Simulation summary

Task: estimate the r2SCAN result for LaAuO2 (Immm) (absolute temperature 600 K).
Answer: lattice thermal conductivity 4.5 W/(m K), lattice thermal conductivity without isotope scattering 4.5 W/(m K), lattice thermal conductivity at a grain size of 100 nm 3.1 W/(m K), thermal diffusivity due to phonons 2.1 mm²/s, ρc_v 2.12 MJ/(m³ K) and heat-capacity-weighted mean anharmonic linewidth relative to frequency (%) 4.1